Computed values

r²SCAN+rVV10 run on face-centered cubic Al(100) grown on tetragonal InPS4(100) finished: shortest distance across = 2.31 Å, interface dipole = -1.02 eV
r²SCAN+U run on PdNi3Ca3O8 (R-3m, #166) finished: bulk over shear modulus = 1.85, longitudinal sound speed = 6.97 km/s, transverse sound speed = 3.91 km/s, mean sound speed = 4.35 km/s, Debye temperature = 570 K, minimum lattice thermal conductivity = 1.6 W/(m K)
r²SCAN+U run on Ti4SrO8 (C2/m, #12) finished: mean electron effective mass = 2.80 electron masses
r2SCAN meta-GGA run on Mn3GeN (I4/mcm, #140) finished: bulk modulus = 104 GPa
PBEsol, with the gap widened to HSE06's run on ottemannite Sn2S3 (Pnma) finished: electronic permittivity with the gap widened to HSE06's = 10.1, static permittivity with the gap widened to HSE06's = 22.2
PET-MAD-S 1.6 (machine-learned potential) run on TaSnSe2 (P-6m2) finished: lowest optical phonon at the zone centre (negative if imaginary) = 24.81 cm⁻¹
mBEEF run on BaLi4As2 (10-11) surface (R-3m, #166), 11.4 Å film (remark: doubtful: it includes the strain energy of another functional's geometry) finished: surface energy = 0.5 J/m²
r²SCAN+U run on K2AuPuO6 (I4/mmm) finished: energy above hull = 61 meV/atom, density = 6.60 g/cm³
r2SCAN meta-GGA run on Sr2Mg12Pt7 (P-6) finished: resistivity times mean free path along worst axis = 24.6 ×10⁻¹⁶ Ω m²
r²SCAN+U run on PbFe3O(PO4)3 (P21/m) finished: calculated band gap = 2.3 eV
DFT (PBEsol) run on LiY (Cmmm) (remark: doubtful: the cell and its end members may not have kept one structure) finished: energy of mixing from Li and Y in the P63/mmc structure = 153.6 meV/atom
r2SCAN meta-GGA run on Ga4In2O9 (P-3c1, #165) finished: field gradient Vzz (In) = 6.99 ×10²¹ V/m², field gradient's asymmetry (In) = 0.00, quadrupole coupling size (In) = 131 MHz, highest NQR line (In) = 21.8 MHz
r2SCAN meta-GGA run on YNi2 (Fd-3m) finished: reflectance (450 nm) = 52 %, reflectance (550 nm) = 64 %, reflectance (633 nm) = 64 %, reflectance (650 nm) = 63 %
r2SCAN meta-GGA run on GaRh5Ti4 (P4/mmm, #123) finished: colour CIELAB (L*) = 72, colour CIELAB (a*) = -1, colour CIELAB (b*) = -5, colour CIELAB (C*) = 6
DFT (PBEsol) run on ZrTiGeO6 (P321) finished: calculated band gap = 2.5 eV
r2SCAN meta-GGA run on Hf2ON2 (P2_1/c, #14) finished: field gradient Vzz (O) = -1.75 ×10²¹ V/m², field gradient's asymmetry (O) = 0.15, quadrupole coupling size (O) = 1.08 MHz, highest NQR line (O) = 0.324 MHz
TPSS run on CuLi6B4O10 (P1, #1) finished: largest spin moment on one atom = 0.617 μB
r²SCAN+rVV10 run on Mo3InTe3 (P6_3/m, #176) finished: daylight through a 10 nm film = 19 %, width of hyperbolic range = 0.21 eV, mean interband ε2 from 800 to 2500 nm = 3.1
r2SCAN meta-GGA run on AgPd6Rh (C2/m, #12) finished: resistivity times mean free path along worst axis = 11.9 ×10⁻¹⁶ Ω m², spin polarisation of current = 35 %
r²SCAN+U run on NiSO4 (Cmcm, #63) finished: highest phonon frequency = 1272 cm-1, highest longitudinal phonon frequency at gamma = 1272 cm-1, mean phonon frequency = 510 cm-1, Debye temperature of the mean phonon frequency = 977 K, widest phonon gap = 259 cm-1, zero point energy = 94.8 meV/atom
r2SCAN meta-GGA run on Sn4SbAs5 (I4/mmm, #139) finished: elastic constant (C11) = 122 GPa, elastic constant (C12) = 65.7 GPa, elastic constant (C13) = 26.9 GPa, elastic constant (C33) = 164 GPa, elastic constant (C44) = 29.6 GPa, elastic constant (C66) = 64.3 GPa
r2SCAN meta-GGA run on Al2GeS (I-42d) finished: mean longitudinal polar phonon = 47 meV
r2SCAN meta-GGA run on Pt3TaCa2Ge4 (P-4m2, #115) finished: interband ε2 (3 eV) = 9.8, interband ε2 (5 eV) = 9.2
r²SCAN+rVV10 run on NpK2SbTe4 (P2/m, #10) finished: cohesive energy = 3.46 eV/atom, density = 5.46 g/cm³, formation energy with spin-orbit coupling = -0.980 eV/atom
DFT (PBEsol) run on NiAgAu2In2 (P3m1) (remark: without LO-TO splitting) finished: highest zone-center phonon frequency = 171 cm⁻¹
r2SCAN meta-GGA run on PtLaSr2 (101) surface (P4/nmm, #129), SrLa termination above Pt finished: outer atoms move out from slab middle (La) = -0.24 Å, outer atoms move out from slab middle (Sr) = -0.12 Å
r²SCAN+rVV10 run on C2H2BNF4 (P2_1, #4) (remark: elastically unstable) finished: elastic constant (C11) = 28.1 GPa, elastic constant (C12) = 17.3 GPa, elastic constant (C13) = 6.2 GPa, elastic constant (C22) = 27.7 GPa, elastic constant (C23) = 5.5 GPa, elastic constant (C33) = 28.1 GPa
r²SCAN+rVV10 run on (Al2O3)0.538(SiO2)0.338(TiO2)0.123 glass (remark: a learned potential made the glass; this method failed its lab check; its conductivities tend to be low) finished: Allen-Feldman thermal conductivity (100 K) = 0.519 W/(m K), Allen-Feldman thermal conductivity (150 K) = 0.799 W/(m K), Allen-Feldman thermal conductivity (200 K) = 1.01 W/(m K), Allen-Feldman thermal conductivity (250 K) = 1.17 W/(m K), Allen-Feldman thermal conductivity (400 K) = 1.43 W/(m K), Allen-Feldman thermal conductivity (500 K) = 1.52 W/(m K)
r2SCAN meta-GGA run on TiNpAgS4 (Imma, #74) finished: sizes of spin moments (with spin-orbit coupling, Np) = 3.11 μB, sizes of spin moments (with spin-orbit coupling, Ti) = 0.43 μB, net spin moment (with spin-orbit coupling) = 3.87 μB per formula unit
r2SCAN meta-GGA run on Ag2S (P212121) finished: electrons per atom (filled shells, Ag 4d) = 9.8, band centre from the Fermi level (filled shells, Ag 4d) = -3.94 eV, electrons per atom (filled shells, S 3p) = 4.9, band centre from the Fermi level (filled shells, S 3p) = -3.27 eV
r2SCAN meta-GGA run on Pd2MgLaP2 (P-3m1, #164) finished: resistivity rise at 300 K = 0.35 % per K, resistivity at 77 K = 9.9 μΩ cm, resistivity of 8nm wire along best of three axes at 300 K = 50 μΩ cm, current weighted mean free path at 300 K = 4.2 nm, Drude lifetime at 300 K = 6.7 fs, electronic thermal conductivity by Wiedemann Franz at 300 K = 15 W/(m K)
BEEF-vdW run on Cr4W3V (110) surface (P4/mmm, #123), 10.5 Å film finished: density of states within about 0.2 eV of the Fermi level = 0.895 states/eV per atom